At the r2SCAN level, intermetallic Sr₄Ag in Pm3̄m shows a cell volume V (Z = 1) of 248.5 Å³.

At the r2SCAN level, intermetallic Zr₂Fe₃Co in P6₃/mmc shows a cell volume V (Z = 2) of 178.1 Å³.

According to PBEsol, Mg2Al3GaO8 in R-3m has a cell volume V (hexagonal axes) of 409.4 Å³, a number of formula units Z of 3 and a volume per atom of 9.748 Å³.

According to r²SCAN+rVV10, ScAsSe₃ in I4/m has a cell volume V of 1171 Å³ and a number of formula units Z of 8.

At the r2SCAN level, olivine-type NaHoGeO₄ shows a cell volume V (Z = 4) of 382.2 Å³ and a volume per atom of 13.65 Å³.

According to PBE, intermetallic Li₃La in Pm3̄m has a cell volume V (Z = 1) of 109.1 Å³.

At the r²SCAN+rVV10 level, K₂P₃ (potassium phosphide) in Fmmm shows a cell volume V of 1118 Å³ and a number of atoms in the cell of 40.

At the PET-OMat-S (machine-learned potential) level, intermetallic Sc₃Pt₂Zn in P4/mmm shows a cell volume V of 109.6 Å³, a number of atoms in the cell of 6 and a volume per atom of 18.26 Å³.

According to r²SCAN+rVV10, CdI2-type vanadium diiodide in P3̄m1 has a cell volume V (3 atoms) of 95.79 Å³.

At the r2SCAN level, BaSi(BO₃)₂ in R3̄c shows a cell volume V (hexagonal axes) of 660.0 Å³, a number of formula units Z of 6 and a volume per atom of 11.00 Å³.

At the PET-MAD-S 1.6+D3(BJ) (machine-learned potential) level, HgCd3S2Se2 in Pmm2 shows a cell volume V of 214.6 Å³, a number of atoms in the cell of 8 and a volume per atom of 26.83 Å³.

At the PBE level, CsSn₂Br₅ (cesium tin bromide) in I4/mcm shows a cell volume V of 1196 Å³, a number of atoms in the cell of 32 and a volume per atom of 37.36 Å³.